Simulation summary

[DFT (r2SCAN)] monoclinic tridymite (SiO2) (space group No. 9), P(i): volume change on inserting one P atom = 34.8 Å^3, change in total magnetization of the cell upon insertion of one P atom = 1 μB